Computed values

## Lu2Pd2Pb [P4/mbm]
r²SCAN results
unit-cell volume: 212.8 Å³
number of atoms in the cell: 10

## Zn2SrSi2 [Imm2, #44]
PET-MAD-S 1.6 (machine-learned potential) results
unit-cell volume (10 atoms): 189.6 Å³

## LiHfRh2 [Fm-3m]
PBEsol results
unit-cell volume: 233.3 Å³
number of formula units Z: 4

## GaBAl6N4As4 [P1, #1]
PBEsol results
unit-cell volume: 236.1 Å³
number of formula units Z: 1